DFT results

- double perovskite Ca2O6SiTi: rigid-ion Morse (force field) unit cell volume (Z = 4) 419.4 Å³
- Ge4SSe3 (space group Pmm2): rev-vdW-DF2 volume of the unit cell (8 atoms) 179.8 Å³
- BiCs2O6Ta (space group Fm-3m, cubic): DFT (r2SCAN) volume of the conventional unit cell 594.4 Å³, number of formula units Z 4
- BaNiRhSr (space group R3m, rhombohedral): r2SCAN+rVV10 conventional cell volume (hexagonal axes, 12 atoms) 377.3 Å³